Task: estimate the DFT-HSE06 result for Mg₂₂Ti₆O₂₇ (P-1).
Answer: calculated smallest direct gap 1.16 eV

Task: estimate the DFT-HSE06 result for AgAuSb2Te2 (Cc).
Answer: calculated smallest direct gap 0.80 eV

Q: What does DFT-HSE06 give for cubic YHO (F-43m)?
A: The calculated smallest direct gap is 5.46 eV and the calculated Eg (with SOC) is 4.97 eV.
In the lab, YHO (fcc) shows an optical gap of 3.6 eV (film, direct allowed transitions, approximate value).

Q: What does DFT-HSE06 give for LiCeSnBr₆ (P-31c)?
A: The calculated smallest direct gap is 3.72 eV.

Task: estimate the DFT-HSE06 result for Ca₃Rh₂Ge₃O₁₂ garnet.
Answer: calculated smallest direct gap 3.70 eV and calculated Eg (with SOC) 3.67 eV

Q: What does DFT-HSE06 give for Cu₂ZnGeTeSe₃ (Cm)?
A: The calculated smallest direct gap is 0.63 eV.

Q: What does DFT-HSE06 give for Rb2CdGeTe4 (I-42m)?
A: The calculated smallest direct gap is 1.56 eV.

Task: estimate the DFT-HSE06 result for RbLiCN2 (P2/c).
Answer: calculated smallest direct gap 5.07 eV and calculated Eg (with SOC) 4.57 eV